Crystal, Symmetry, Theory, Remark, Result, observed
CuAlZrS4, #74, HSE06 hybrid DFT, -, calculated least direct gap 0.87 eV; calculated band gap with spin-orbit coupling 0.86 eV; calculated least direct gap with spin-orbit coupling 0.86 eV, -
KBa4Sb3O, #140, HSE06 hybrid DFT, -, calculated least direct gap 1.70 eV; calculated band gap with spin-orbit coupling 1.59 eV; calculated least direct gap with spin-orbit coupling 1.66 eV, -
Ga3O3N, P1, HSE06 hybrid DFT, -, calculated least direct gap 2.59 eV; calculated band gap with spin-orbit coupling 2.59 eV, -
Bi2MnTiO6, #6, HSE06 hybrid DFT, -, calculated least direct gap 2.56 eV; calculated band gap with spin-orbit coupling 2.26 eV, -
AlMoO4, #65, HSE06 hybrid DFT, -, calculated least direct gap 1.98 eV, -
K2AmF7, #15, HSE06 hybrid DFT, -, calculated least direct gap 2.38 eV, -
RbGeBr2Cl, P4/mmm, HSE06 hybrid DFT, -, calculated least direct gap 0.74 eV; calculated band gap with spin-orbit coupling 0.63 eV; calculated least direct gap with spin-orbit coupling 0.63 eV, -
C12H16CoN6O2S2, #2, HSE06 hybrid DFT, -, calculated least direct gap 3.12 eV, -
Al5As2PSe3, #25, HSE06 hybrid DFT, -, calculated least direct gap 1.95 eV; calculated band gap with spin-orbit coupling 1.94 eV, -
K2Mn(SO4)2·4H2O, P-1, r²SCAN+U, -, calculated least direct gap 4.60 eV, -
Rb3V3O8, #164, HSE06 hybrid DFT, -, calculated least direct gap 2.84 eV, -
YSiO2N, #63, HSE06 hybrid DFT, -, calculated least direct gap 5.57 eV; calculated band gap with spin-orbit coupling 5.57 eV, -
Ba3(BH4)3(BO3), #36, HSE06 hybrid DFT, -, calculated least direct gap 5.41 eV; calculated band gap with spin-orbit coupling 5.41 eV, -
Co(PF6)2, #2, r²SCAN+U+rVV10, -, calculated least direct gap 4.14 eV, -
Na2Bi(AsO4)(CO3), #11, HSE06 hybrid DFT, -, calculated least direct gap 4.97 eV; calculated band gap with spin-orbit coupling 4.28 eV; calculated least direct gap with spin-orbit coupling 4.32 eV, -
perovskite PrScO3, -, HSE06+D3, 4f levels left out, calculated least direct gap 6.17 eV, band gap = 4.74 eV